First-principles data

Crystal & Space group & Case & Theory & Result & experimental value \\
\hline
Be4Te3Se & Amm2 & +3% biaxial strain in the (010) plane & PET-MAD-S 1.6+D3(BJ) (machine-learned potential) & lowest zone-center optical phonon frequency (negative if imaginary) 10.88 cm^-1 & - \\
MgTiCuZn & No. 216 & at 10 GPa & GGA-PBEsol & lowest zone-center optical phonon frequency (negative if imaginary) 152.0 cm^-1 & - \\
o-HfO2 & No. 29 & -1% uniaxial strain along [010] & r²SCAN & lowest zone-center optical phonon frequency (negative if imaginary) 126.2 cm^-1; lattice thermal conductivity (κ_xx + κ_yy + κ_zz)/3 at 300 K 11.70 W/mK; average lattice thermal conductivity of the isotopically pure crystal at 300 K 11.74 W/mK & unstrained HfO2 (phase not stated): thermal conductivity 1.73 W/(m K) (ceramic) \\
Na2PtO2 & No. 164 & - & GGA-PBEsol & lowest zone-center optical phonon frequency (negative if imaginary) 120.6 cm^-1 & - \\
NaH2SI & Pmma & - & r²SCAN & lowest zone-center optical phonon frequency (negative if imaginary) 43.71 cm^-1; ⟨ε_∞⟩ 2.890; long-wavelength refractive index n_∞ averaged over polarisation directions 1.700 & - \\
CaF2-type PtAl2 & - & -1.2% uniaxial strain along [001] & MEAM (force field) & lowest zone-center optical phonon frequency (negative if imaginary) 339.4 cm^-1 & - \\
ZnHg5Se2Te4 & No. 8 & at 2 GPa & GGA-PBEsol & lowest zone-center optical phonon frequency (negative if imaginary) 10.83 cm^-1 & - \\
NbCuZn & No. 187 & on the lattice of NbIrZn & PET-MAD-S 1.6 (machine-learned potential) & lowest zone-center optical phonon frequency (negative if imaginary) 86.66 cm^-1 & - \\
RuNi3Al4 & No. 229 & - & HSE & lowest zone-center optical phonon frequency (negative if imaginary) 128.0 cm^-1 & - \\
BaPbTaNbO6 & No. 216 & - & GGA-PBEsol & lowest zone-center optical phonon frequency (negative if imaginary) 42.10 cm^-1 & - \\
K2NiF4-type Rb2MgF4 & I4/mmm & - & GGA-PBEsol & lowest zone-center optical phonon frequency (negative if imaginary) 79.64 cm^-1; ⟨ε_∞⟩ 2.180; long-wavelength refractive index n_∞ averaged over polarisation directions 1.476; n_e − n_o -0.006 & - \\
Ga4Pb & No. 87 & - & r²SCAN & lowest zone-center optical phonon frequency (negative if imaginary) 15.37 cm^-1 & - \\